Computed values

- CdSnP₂(110) with a CuAlTe₂(110) overlayer: r2SCAN+rVV10 (remark: not checked against measurements) VBO (CuAlTe₂ − CdSnP₂) 0.51 eV, CBO (CuAlTe₂ − CdSnP₂) 1.24 eV
- BAs(111)B with a Na₂O(111) overlayer, lattice match 2: r2SCAN+rVV10 with HSE06 band edges VBO (Na₂O − BAs) -3.45 eV, CBO (Na₂O − BAs) -1.62 eV
- Pm-3m Ca3PN(110) on Aea2 Si2CN4(100): r2SCAN+rVV10 with HSE06 band edges VBO (Ca₃PN − Si₂CN₄) 2.89 eV, CBO (Ca₃PN − Si₂CN₄) -1.26 eV
- R-3m YOF(0001) on P-3m1 HfS2(0001): r2SCAN+rVV10 with HSE06 band edges VBO (YOF − HfS₂) -0.529 eV, CBO (YOF − HfS₂) 4.28 eV
- cubic CdS(100) with a ZnSnAs₂(100) overlayer, lattice match 2: r2SCAN+rVV10 with HSE06 band edges (remark: not checked against measurements) VBO (ZnSnAs₂ − CdS) 1.19 eV, CBO (ZnSnAs₂ − CdS) -0.27 eV
- P42/nmc ZrO2(101) on F-43m SiC(111)B, fit 2: r2SCAN+rVV10 with HSE06 band edges VBO (ZrO₂ − SiC) -2.11 eV, CBO (ZrO₂ − SiC) 1.35 eV; vs experimental value: the interface of SiC with ZrO2: conduction band offset = 1.6 eV (ZrO2's edge is the higher, film, SiC is 4H polytype)
- GaAs(110) with a Ge(110) overlayer: r2SCAN+rVV10 VBO (Ge − GaAs) 0.57 eV; vs experimental value: the interface of Ge with GaAs: valence band offset = 0.5 eV (in size, film, (111) face, Ga-face (2x2) GaAs substrate, 13 A epitaxial Ge, XPS)
- cubic ZnS(100) with a CuCl(100) overlayer, lattice match 2: HSE06 (remark: this method missed its lab check) VBO (CuCl − ZnS) 0.98 eV, CBO (CuCl − ZnS) -0.07 eV